Crystal; Space group; Functional; Remark; Result
Cr₂N (chromium heminitride); P4₂/mnm; DFT-PBEsol; -; cell volume (Z = 2) 57.06 Å³
Li2MgB2; R-3m; r²SCAN+rVV10; -; "cell volume (hexagonal axes) 202.3 Å³; number of atoms in the cell 15; volume per atom 13.49 Å³"
InPaO₄; P4/mmm; DFT-HSE06; -; "cell volume 73.56 Å³; number of atoms in the cell 6"
HfWS₈; P422; MACE-MPA-0 (machine-learned potential); -; cell volume (10 atoms) 195.7 Å³
BiSe₃; R3m; DFT-PBEsol; -; "cell volume (hexagonal axes) 296.8 Å³; number of atoms in the cell 12"
LaYGeSe; R3m; DFT-r2SCAN; -; "cell volume (hexagonal axes, Z = 3) 331.1 Å³; volume per atom 27.59 Å³"
La₂PdCdSb₂O₂; P4̄m2; MACE-MPA-0 (machine-learned potential); -; cell volume (Z = 1) 173.9 Å³
Ba₂SrHf₃O₉; P4/mmm; DFT-r2SCAN; -; "cell volume (Z = 1) 215.6 Å³; volume per atom 14.37 Å³"
Mg₂TeSO₈; P4̄m2; MS1; -; cell volume (Z = 1) 275.3 Å³
FeAl6; Cmcm; DFT-r2SCAN; -; "cell volume (28 atoms) 409.2 Å³; volume per atom 14.61 Å³"
PbCd2SSe2; P3m1; PET-OMat-S (machine-learned potential); -; "cell volume 296.6 Å³; number of atoms in the cell 12"
Mn₃Ni₁₂Cu; P4/mmm; DFT-r2SCAN; -; "cell volume 176.6 Å³; number of atoms in the cell 16"
Hf₂ZrSi₂; Cmmm; DFT-r2SCAN; -; "cell volume 364.0 Å³; number of atoms in the cell 20; volume per atom 18.20 Å³"
GeSi₃; C2; PET-MAD-S 1.6 (machine-learned potential); -; "cell volume 303.2 Å³; number of atoms in the cell 16; volume per atom 18.95 Å³"
La₂PoI₂; P3̄m1; vdW-DF3-opt2; -; "cell volume (Z = 1) 195.2 Å³; volume per atom 39.03 Å³"
BaBrI; F-43m; MACE-MPA-0+D3(BJ) (machine-learned potential); -; "cell volume 507.6 Å³; number of formula units Z 4; volume per atom 42.30 Å³"
In₃Al₃SbP₃As₂; Cm; DFT-PBE; -; cell volume (Z = 2) 626.1 Å³
In₂Al₂P₃N; Pmm2; DFT-PBEsol; -; "cell volume 158.2 Å³; number of formula units Z 1"
RbNaSe; P4/nmm; r²SCAN+rVV10; -; cell volume (6 atoms) 182.2 Å³
Fe3GaAl2; P4/mmm; PET-OMat-S (machine-learned potential); -; cell volume (Z = 1) 71.77 Å³
Bi₈In₄CrNb₃O₂₈; P1; DFT-r2SCAN; -; "cell volume 631.0 Å³; number of formula units Z 1"
Cs₄Au₆S₅; P31m; PBEsol+D3(BJ); doubtful: it relaxed to a cell whose proportions differ from the given one's by over 8%; "cell volume 407.6 Å³; number of formula units Z 1"
Tl₂S (thallous sulfide); P3̄m1; DFT (LDA); doubtful: it relaxed to a cell whose proportions differ from the given one's by over 8%; "cell volume 82.82 Å³; number of atoms in the cell 3; volume per atom 27.61 Å³"
IrAlGe; F-43m; DFT-r2SCAN; -; cell volume (12 atoms) 200.8 Å³